Calculations on GaTeS in Cmcm, #63 (at 4.5 GPa) with rMGGAC yield a theoretical band-gap energy of 0.0 eV.